Simulation summary

| compound | space group | method | remark | result |
|---|---|---|---|---|
| VSe | P63/mmc | HSE06+D3 | - | unit-cell volume 70.20 Å³; number of atoms in the cell 4 |
| HfNF | F-43m | r2SCAN | - | unit-cell volume (12 atoms) 136.0 Å³ |
| RhNi4 | I4/mmm | PBEsol | - | unit cell volume 111.4 Å³; number of formula units Z 2 |
| TaNi6Sn | P4/mmm | r2SCAN | - | cell volume 98.25 Å³; number of formula units Z 1 |
| CdPbS2 | R3m | SCAN+rVV10 | - | unit cell volume (hexagonal axes, 24 atoms) 699.3 Å³; volume per atom 29.14 Å³ |
| Pd3Te8 | R-3 | r2SCAN+rVV10 | - | unit cell volume (hexagonal axes) 830.3 Å³; number of formula units Z 3 |
| CdZn3(CN2)4 | C222 | r2SCAN+rVV10 | - | cell volume V 436.5 Å³; number of formula units Z 2 |
| TaNbO5 | Pnma | HSE06 | - | unit cell volume (28 atoms) 496.7 Å³ |
| cubic perovskite CsHgCl3 | - | PBE | - | volume of the unit cell (Z = 1) 157.5 Å³; volume per atom 31.51 Å³ |
| GeF2 | Pnma | PBE+D3(BJ) | - | cell volume V (12 atoms) 196.5 Å³; volume per atom 16.37 Å³ |
| As2SeSBr2 | Pm | LDA | - | unit-cell volume 146.2 Å³; number of atoms in the cell 6 |
| HgCdSeTe | P3m1 | Stillinger-Weber (force field) | - | cell volume V 246.6 Å³; number of formula units Z 2 |
| CuFe2H2As2O10 | P-1 | r2SCAN+U | - | unit-cell volume 187.7 Å³; number of formula units Z 1 |
| Pb3ZnSTe3 | R3m | r2SCAN | - | unit cell volume (hexagonal axes, 24 atoms) 918.4 Å³; volume per atom 38.27 Å³ |
| C10H8N6 | P21 | PET-OMat-S+D3(BJ) (machine-learned potential) | doubtful: it relaxed to a cell whose proportions differ from the given one's by over 8% | cell volume 507.6 Å³; number of atoms in the cell 48 |
| NbMoMn3P5 | P21/m | r2SCAN+rVV10 | - | cell volume V 564.8 Å³; number of formula units Z 4; volume per atom 14.12 Å³ |